## C₆FI₂N₃O₆ [C2, no. 5]
rVV10 results
mh* (harmonic average over directions): 3.415 m0

## Ca₂MgO₃ [P3̄m1, no. 164], 300 K
DFT-r2SCAN results
lattice thermal conductivity: 11 W/m·K
isotopically pure lattice thermal conductivity: 11 W/m·K
κL at 100 nm grain size: 8.3 W/m·K
lattice thermal diffusivity: 3.9 mm²/s
volumetric specific heat at constant volume: 2.76 MJ/(m³ K)
heat-capacity-weighted anharmonic linewidth-to-frequency ratio in percent: 2.1

## N₂SiZn [I4̄2d, no. 122]
DFT-r2SCAN results
most intense Raman peak: 659 cm⁻¹
integrated intensity of the strongest Raman line as a percentage of the total: 31
scattering efficiency of the strongest Raman-active phonon: 5.8 ×10⁻⁹ per cm per sr
Raman efficiency (total): 18 ×10⁻⁹ per cm per sr
mean optical dielectric constant: 4.85

## CdMnCl6 [R-3m]
r2SCAN+U+rVV10 results
distance to the convex hull: 130 meV per atom
theoretical density: 2.28 g/cm^3